| compound | space group | functional | remark | result |
|---|---|---|---|---|
| SnPtLi | F-43m, cubic | DFT (r2SCAN) | - | volume of the unit cell 233.7 Å³; number of atoms in the cell 12 |
| SnCN2 | P63/mmc, hexagonal | DFT (r2SCAN) | - | volume of the unit cell (8 atoms) 131.4 Å³ |
| Ag3PS4 | Pmn21, orthorhombic | DFT-PBEsol | - | volume of the unit cell 330.3 Å³; number of formula units Z 2 |
| GaCd2AgS4 | Pmn21, orthorhombic | MACE-MPA-0 (machine-learned potential) | - | volume of the unit cell (16 atoms) 389.3 Å³ |
| Heusler FeCo2Ge | - | DFT (r2SCAN) | - | volume of the unit cell 185.4 Å³; number of atoms in the cell 16 |
| Sn3Y2 | Cmcm, orthorhombic | hybrid DFT (HSE06) | - | volume of the unit cell 564.7 Å³; number of formula units Z 4 |
| AlWO4 | Cmmm, orthorhombic | AM05 | - | volume of the unit cell 119.5 Å³; number of atoms in the cell 12 |
| Y5Ru2 | C2/c | DFT (r2SCAN) | - | volume of the unit cell 730.0 Å³; number of formula units Z 4; volume per atom 26.07 Å³ |
| Ir6VScB | F-43m, cubic | DFT-PBE | - | volume of the unit cell (36 atoms) 506.9 Å³; volume per atom 14.08 Å³ |
| Zn2Mg2SrBaN4 | Amm2, orthorhombic | PET-MAD-S 1.6 (machine-learned potential) | - | volume of the unit cell (20 atoms) 348.1 Å³; volume per atom 17.41 Å³ |
| B20 NiSi | - | MACE-MPA-0 (machine-learned potential) | - | volume of the unit cell 89.62 Å³; number of formula units Z 4 |
| Pd6CuAl2 | Fmmm | DFT (r2SCAN) | - | volume of the unit cell (Z = 4) 507.9 Å³ |
| AlGa5N6 | Cm, monoclinic | GFN1-xTB (tight binding) | - | volume of the unit cell 308.4 Å³; number of atoms in the cell 24; volume per atom 12.85 Å³ |
| BaIrTe | P-6m2 | DFT (LDA) | - | volume of the unit cell 80.62 Å³; number of formula units Z 1 |
| PdBe2Br6 | C2/m, monoclinic | optB86b-vdW | - | volume of the unit cell (18 atoms) 488.2 Å³ |
| GaAlZn4La6 | I4/mmm, tetragonal | DFT (r2SCAN) | - | volume of the unit cell (24 atoms) 641.9 Å³; volume per atom 26.74 Å³ |
| Ti3MgN | Pm-3m, cubic | DFT (r2SCAN) | - | volume of the unit cell 72.95 Å³; number of formula units Z 1 |
| ZrBaO3 | R-3, rhombohedral | mBEEF | - | volume of the unit cell (hexagonal axes) 495.2 Å³; number of atoms in the cell 30; volume per atom 16.51 Å³ |
| BaPdHf7O16 | P1 | r²SCAN0 | - | volume of the unit cell (Z = 1) 311.5 Å³; volume per atom 12.46 Å³ |
| Al2SiTe | I-42d, tetragonal | r²SCANh | - | volume of the unit cell 420.6 Å³; number of formula units Z 4 |
| FeMgO3 | R3, rhombohedral | r²SCAN+U | - | volume of the unit cell (hexagonal axes) 298.2 Å³; number of formula units Z 6; volume per atom 9.940 Å³ |
| In5N2PAs2 | R3m, rhombohedral | PET-OMAD-S (machine-learned potential) | - | volume of the unit cell (hexagonal axes, 30 atoms) 663.8 Å³ |
| NbRh2Co | P4/mmm | SevenNet-0 (machine-learned potential) | - | volume of the unit cell 56.36 Å³; number of atoms in the cell 4; volume per atom 14.09 Å³ |
| NbHf3C2N2 | P4/mmm, tetragonal | DFT (r2SCAN) | - | volume of the unit cell 94.02 Å³; number of atoms in the cell 8 |
| AuCaAs | P-6m2, hexagonal | hybrid DFT (HSE06) | - | volume of the unit cell 68.61 Å³; number of atoms in the cell 3 |
| GaInSe | P3m1, trigonal | r²SCAN+rVV10 | - | volume of the unit cell (Z = 2) 153.8 Å³ |
| Ag2LaSrGe2 | P-3m1, trigonal | vdW-DF-cx | doubtful: it relaxed to a cell whose proportions differ from the given one's by over 8% | volume of the unit cell 144.4 Å³; number of atoms in the cell 6 |
| NiP2 | Pnnm, orthorhombic | DFT (r2SCAN) | - | volume of the unit cell (6 atoms) 82.29 Å³ |
| Ti2V3Cu | R-3m | HSE12 | - | volume of the unit cell (hexagonal axes) 254.3 Å³; number of atoms in the cell 18 |
| Bi2AsP5S12 | Pm, monoclinic | PET-MAD-S 1.6+D3(BJ) (machine-learned potential) | - | volume of the unit cell (Z = 1) 441.5 Å³ |
| Hg5SeTe4 | Cm, monoclinic | PET-OMat-S+D3(BJ) (machine-learned potential) | - | volume of the unit cell 679.9 Å³; number of atoms in the cell 20 |
| AlGaCl4 | Pnna, orthorhombic | r²SCAN+rVV10 | - | volume of the unit cell 627.8 Å³; number of atoms in the cell 24 |